DFT-HSE06 run on tetragonal ZrNbAs [I4/mmm], -1.6% equibiaxial strain in (001) (remark: without LO-TO splitting) finished: highest-frequency Γ mode without LO–TO splitting = 298 1/cm